According to HSE, S_F in BaZnF₄ in Cmc2₁, No. 36 (site 4a: 0 0.08 0.55) (remark: further charges may be stable) has a charge-state transition level (3+/+) referenced to the VBM of 1.86 eV, a charge-state transition level (3+/+) under the CBM of 5.28 eV, a charge-state transition level (+/0) referenced to the VBM of 2.41 eV, a charge-state transition level (+/0) under the CBM of 4.73 eV, a charge-state transition level (0/-) referenced to the VBM of 2.95 eV and a charge-state transition level (0/-) under the CBM of 4.19 eV.
According to r²SCAN, Zr₃Al₃N in Fd3̄m, No. 227 has a wavelength of the dip in R(λ) of 670 nm and a reflectivity at the dip of 45 %.